Simulation summary

* Li2CaNpSe4 (P2/m): r2SCAN nearest-neighbour bond length d(Np–Se) 2.78 Å, nearest-neighbour bond length d(Li–Se) 2.79 Å, nearest-neighbour bond length d(Ca–Se) 2.92 Å
* Ce4 Li1 O1 S6 (P63mc): r2SCAN E_f -2.46 eV atom⁻¹